DFT results

crystal & space group & functional & remark & result \\
\hline
ScTa$_{2}$S$_{6}$ & P-31m & r2SCAN+rVV10 & - & total magnetic moment per formula unit 0.00 μ_B \\
Ta13S27 & R3 & r2SCAN+rVV10 & the magnetic order is undecided & total spin moment 0.00 μB per formula unit \\
Pt$_{2}$HfS$_{6}$ & P-31m & r2SCAN+rVV10 & - & total spin moment per formula unit 0.00 μB \\
NaLiCu$_{2}$Te$_{2}$ & P-4m2 & HSE06 hybrid DFT & - & magnetic moment 0.00 μB/formula unit \\
LiBO2 & Pmc21 & r2SCAN+rVV10 & - & magnetic moment 0.00 μB per formula unit \\
Y2VO5 & P212121 & r2SCAN+U & the magnetic order is undecided & total magnetic moment per formula unit 1.00 μB \\
L10 FeNi & - & DFT (PBEsol) & - & total magnetic moment 3.16 μB/formula unit \\
Eu2SbAs & R-3m & r2SCAN meta-GGA & - & net magnetic moment 0.00 μB per formula unit \\
Cs$_{3}$Rh$_{2}$Cl$_{9}$ & R3m & DFT (PBE) & - & total magnetic moment per formula unit 0.00 μB \\
RbB$_{2}$F$_{7}$ & Cm & r2SCAN0 & - & total magnetic moment 0.00 μB per formula unit \\
BiMnVO$_{5}$ & P-1 & r2SCAN+U+rVV10 & - & net magnetisation 0.00 μB per formula unit \\
HfNbTi$_{2}$O$_{8}$ & P422 & r2SCAN meta-GGA & another spin order may be lower & total magnetic moment 1.03 μB/formula unit \\